DFT results

r2SCAN+rVV10 gives C17H14CoN2O4 (space group P-1) an average volume of nitrogen atoms by Bader partitioning of 13.0 Å3, an average volume of hydrogen atoms by Bader partitioning of 6.1 Å3, an average volume of cobalt atoms by Bader partitioning of 10.3 Å3, an average volume of carbon atoms by Bader partitioning of 9.1 Å3 and an average volume of oxygen atoms by Bader partitioning of 16.3 Å3.
DFT-r2SCAN predicts that Nb3V3Pt2 (space group R32) has an average volume of niobium atoms by Bader partitioning of 15.0 Å3, an average volume of vanadium atoms by Bader partitioning of 11.4 Å3 and an average volume of platinum atoms by Bader partitioning of 23.1 Å3.
r2SCAN+rVV10 gives Tl2BaTe2 (space group R-3m) an average volume of thallium atoms by Bader partitioning of 32.0 Å3, an average volume of barium atoms by Bader partitioning of 29.5 Å3 and an average volume of tellurium atoms by Bader partitioning of 48.7 Å3.
r2SCAN+rVV10 predicts that ScTe$_2$ (space group Immm) has an average volume of scandium atoms by Bader partitioning of 11.9 Å3 and an average volume of tellurium atoms by Bader partitioning of 34.6 Å3.
r2SCAN+rVV10 predicts that AlSb$_2$Te$_2$BrCl$_4$ (space group C2/c) has an average volume of aluminum atoms by Bader partitioning of 4.5 Å3, an average volume of antimony atoms by Bader partitioning of 25.5 Å3, an average volume of tellurium atoms by Bader partitioning of 36.1 Å3, an average volume of bromine atoms by Bader partitioning of 30.9 Å3 and an average volume of chlorine atoms by Bader partitioning of 32.5 Å3.
DFT-r2SCAN predicts that K$_2$Cu$_2$TiS$_4$ (space group P4$_2$/mcm) has an average volume of potassium atoms by Bader partitioning of 20.9 Å3, an average volume of copper atoms by Bader partitioning of 14.1 Å3, an average volume of titanium atoms by Bader partitioning of 9.6 Å3 and an average volume of sulfur atoms by Bader partitioning of 29.3 Å3.
DFT-r2SCAN predicts that Co4As3S5 (space group R3) has an average volume of cobalt atoms by Bader partitioning of 10.1 Å3, an average volume of arsenic atoms by Bader partitioning of 16.2 Å3 and an average volume of sulfur atoms by Bader partitioning of 16.4 Å3.
DFT-r2SCAN gives double perovskite barium magnesium tungstate an average volume of barium atoms by Bader partitioning of 21.1 Å3, an average volume of magnesium atoms by Bader partitioning of 4.8 Å3, an average volume of tungsten atoms by Bader partitioning of 8.4 Å3 and an average volume of oxygen atoms by Bader partitioning of 13.0 Å3.